Simulation summary

With HSE06+SOC, we obtain for Ge$_{0.875}$Sn$_{0.125}$/Si$_{0.375}$Ge$_{0.625}$, coherently strained to (001)-oriented Ge$_{0.875}$Sn$_{0.125}$ a conduction band step from the first layer to the second layer of -0.0732 eV, a valence band step from the second layer to the first layer of 0.197 eV, a theoretical E$_g$(first layer) of 0.268 eV and a theoretical E$_g$(second layer) of 0.392 eV.
Calculations on AlAs0.0625P0.9375/GaP on GaP(110) with HSE06+SOC yield a conduction band step from the first layer to the second layer of 0.611 eV, a valence band step from the second layer to the first layer of -0.511 eV, a theoretical E$_g$(first layer) of 2.119 eV and a theoretical E$_g$(second layer) of 2.218 eV.
With HSE06+SOC, we obtain for CdSe/Hg$_{0.0625}$Zn$_{0.9375}$Te, coherently strained to (001)-oriented ZnTe a conduction band step from the first layer to the second layer of 1.22 eV, a valence band step from the second layer to the first layer of -0.824 eV, a theoretical E$_g$(first layer) of 1.38 eV and a theoretical E$_g$(second layer) of 1.77 eV.
With HSE06+SOC, we obtain for Zn$_{0.4375}$Mg$_{0.5625}$Se/Cd$_{0.75}$Mg$_{0.25}$S$_{0.6875}$Se$_{0.3125}$, coherently strained to (001)-oriented InP a conduction band step from the first layer to the second layer of -0.670 eV, a valence band step from the second layer to the first layer of 0.0942 eV, a theoretical E$_g$(first layer) of 2.84 eV and a theoretical E$_g$(second layer) of 2.27 eV.
Calculations on In$_{0.9375}$Ga$_{0.0625}$As/AlAs$_{0.25}$Sb$_{0.75}$, coherently strained to (001)-oriented AlAs$_{0.25}$Sb$_{0.75}$ with HSE06+SOC yield a conduction band step from the first layer to the second layer of 1.236 eV, a valence band step from the second layer to the first layer of -0.083 eV, a theoretical E$_g$(first layer) of 0.321 eV and a theoretical E$_g$(second layer) of 1.473 eV.
Calculations on InP/In$_{0.75}$Ga$_{0.25}$As$_{0.6875}$P$_{0.3125}$, coherently strained to (001)-oriented InP with HSE06+SOC yield a conduction band step from the first layer to the second layer of -0.276 eV, a valence band step from the second layer to the first layer of -0.352 eV, a theoretical E$_g$(first layer) of 1.384 eV and a theoretical E$_g$(second layer) of 0.756 eV.
Calculations on Zn$_{0.125}$Mg$_{0.875}$S$_{0.3125}$Se$_{0.6875}$/Hg$_{0.125}$Zn$_{0.6875}$Cd$_{0.1875}$Se, coherently strained to (001)-oriented InP with HSE06+SOC yield a conduction band step from the first layer to the second layer of -0.899 eV, a valence band step from the second layer to the first layer of -0.940 eV, a theoretical E$_g$(first layer) of 3.406 eV and a theoretical E$_g$(second layer) of 1.566 eV.
Calculations on β-Al$_{0.75}$Ga$_{1.25}$O$_3$/β-Al$_{0.25}$Ga$_{1.75}$O$_3$, coherently strained to ($\bar{2}$01)-oriented β-Ga$_2$O$_3$ with a dielectric-dependent hybrid+SOC yield a conduction band step from the first layer to the second layer of -0.402 eV, a theoretical E$_g$(first layer) of 5.731 eV and a theoretical E$_g$(second layer) of 5.247 eV.
With HSE06+SOC, we obtain for Al0.625Ga0.375Sb/InAs on In0.25Ga0.75Sb(110) (remark: a layer has next to no gap) a conduction band step from the first layer to the second layer of -1.406 eV, a valence band step from the second layer to the first layer of 0.298 eV, a theoretical E$_g$(first layer) of 1.135 eV and a theoretical E$_g$(second layer) of 0.027 eV.
Calculations on In$_{0.8125}$Ga$_{0.1875}$As/GaAs$_{0.6875}$Sb$_{0.3125}$, coherently strained to (001)-oriented In$_{0.375}$Ga$_{0.625}$As with HSE06+SOC yield a conduction band step from the first layer to the second layer of 0.498 eV, a valence band step from the second layer to the first layer of -0.159 eV, a theoretical E$_g$(first layer) of 0.438 eV and a theoretical E$_g$(second layer) of 0.778 eV.
With HSE06+SOC, we obtain for CdS/ZnS$_{0.25}$Se$_{0.0625}$Te$_{0.6875}$, coherently strained to (110)-oriented InP a conduction band step from the first layer to the second layer of 0.861 eV, a valence band step from the second layer to the first layer of -1.125 eV, a theoretical E$_g$(first layer) of 2.087 eV and a theoretical E$_g$(second layer) of 1.823 eV.
Calculations on In$_{0.5625}$Al$_{0.0625}$Ga$_{0.375}$P/Al$_{0.8125}$Ga$_{0.1875}$As, coherently strained to (001)-oriented Al$_{0.125}$Ga$_{0.875}$As with HSE06+SOC yield a conduction band step from the first layer to the second layer of 0.094 eV, a valence band step from the second layer to the first layer of -0.035 eV, a theoretical E$_g$(first layer) of 1.911 eV and a theoretical E$_g$(second layer) of 1.970 eV.
With a dielectric-dependent hybrid+SOC, we obtain for PbHfO$_3$/BiInO$_3$, coherently strained to (001)-oriented BiInO$_3$ (remark: this method failed a lab check: barrier for electrons) a conduction band step from the first layer to the second layer of -0.205 eV.
Calculations on ZnSe/MgS$_{0.875}$Te$_{0.125}$, coherently strained to (001)-oriented GaAs with HSE06+SOC yield a conduction band step from the first layer to the second layer of 0.499 eV, a valence band step from the second layer to the first layer of 0.584 eV, a theoretical E$_g$(first layer) of 2.318 eV and a theoretical E$_g$(second layer) of 3.401 eV.
Calculations on Zn$_{0.625}$Cd$_{0.375}$Se/AlAs, coherently strained to (110)-oriented Hg$_{0.375}$Mg$_{0.625}$S with HSE06+SOC (remark: this method failed a lab check: barrier for electrons) yield a conduction band step from the first layer to the second layer of 0.539 eV.
Calculations on Al$_{0.3125}$Ga$_{0.6875}$Sb/GaSb, coherently strained to (110)-oriented GaSb with HSE06+SOC yield a conduction band step from the first layer to the second layer of -0.259 eV, a valence band step from the second layer to the first layer of -0.131 eV, a theoretical E$_g$(first layer) of 0.983 eV and a theoretical E$_g$(second layer) of 0.593 eV.